Simulation summary

compound  space group  functional  F_vib including zero-point energy at 50 K [meV/atom]  F_vib including zero-point energy at 100 K [meV/atom]  F_vib including zero-point energy at 200 K [meV/atom]  F_vib including zero-point energy at 298 K [meV/atom]  F_vib including zero-point energy at 600 K [meV/atom]  F_vib including zero-point energy at 1000 K [meV/atom]
Tm(OH)2Cl  No. 62  r²SCAN+rVV10  139  138  129  114  37  -114